Calculated properties

Within r²SCAN, Ta₂NbRh₃ (space group #123) is found to have a reflectivity at 450 nm of 59 %, a reflectivity at 550 nm of 61 %, a reflectivity at 633 nm of 56 % and a reflectivity at 650 nm of 55 %.
ScNi6P4 (space group P-6m2) was studied in r²SCAN, where its reflectivity at 450 nm equals 43 %, its reflectivity at 550 nm equals 42 %, its reflectivity at 633 nm equals 47 % and its reflectivity at 650 nm equals 48 %.
Within r²SCAN, Sr₄PtZn₃ (space group #25) is found to have a reflectivity at 450 nm of 48 %, a reflectivity at 550 nm of 60 %, a reflectivity at 633 nm of 62 % and a reflectivity at 650 nm of 62 %.
SrIrGa₆ (space group #123) was studied in r²SCAN, where its reflectivity at 450 nm equals 49 %, its reflectivity at 550 nm equals 56 %, its reflectivity at 633 nm equals 63 % and its reflectivity at 650 nm equals 65 %.
Within r²SCAN, Ir2In3 (space group Immm) is found to have a reflectivity at 450 nm of 34 %, a reflectivity at 550 nm of 41 %, a reflectivity at 633 nm of 49 % and a reflectivity at 650 nm of 51 %.
Ca₂Cu₅Si₃ (space group #72) was studied in r²SCAN, where its reflectivity at 450 nm equals 44 %, its reflectivity at 550 nm equals 64 %, its reflectivity at 633 nm equals 68 % and its reflectivity at 650 nm equals 68 %.
Within r²SCAN, La8Mg2Ag (space group C2/m) is found to have a reflectivity at 450 nm of 63 %, a reflectivity at 550 nm of 69 %, a reflectivity at 633 nm of 69 % and a reflectivity at 650 nm of 69 %.
Within r²SCAN, Sr2MgPd3Sn4 (space group P-4m2) is found to have a reflectivity at 450 nm of 27 %, a reflectivity at 550 nm of 58 %, a reflectivity at 633 nm of 67 % and a reflectivity at 650 nm of 68 %.
Within r²SCAN, NiCuZn₆ (space group #139) is found to have a reflectivity at 450 nm of 65 %, a reflectivity at 550 nm of 64 %, a reflectivity at 633 nm of 56 % and a reflectivity at 650 nm of 56 %.
Within r²SCAN, Sc₃Ga (space group #71) is found to have a reflectivity at 450 nm of 49 %, a reflectivity at 550 nm of 52 %, a reflectivity at 633 nm of 52 % and a reflectivity at 650 nm of 52 %.
Ag₂AuZn₄ (space group #65) was studied in r²SCAN, where its reflectivity at 450 nm equals 65 %, its reflectivity at 550 nm equals 72 %, its reflectivity at 633 nm equals 80 % and its reflectivity at 650 nm equals 80 %.
Within r²SCAN, Sc₆P₂TeSe₃ (space group #12) is found to have a reflectivity at 450 nm of 27 %, a reflectivity at 550 nm of 21 %, a reflectivity at 633 nm of 21 % and a reflectivity at 650 nm of 22 %.